First-principles data

r2SCAN meta-GGA predicts that the (310) face of Er₅GeS₄ [#87] (remark: on (310), N next to Er, H to Er and Ge) has a barrier to splitting adsorbed NH3 in r2SCAN of 1.05 eV, a barrier to splitting gaseous NH3 in r2SCAN of 0.10 eV, an energy of NH3's fragments side by side in r2SCAN of -0.44 eV and a transition-state energy for splitting NH3 in r2SCAN of 0.096 eV.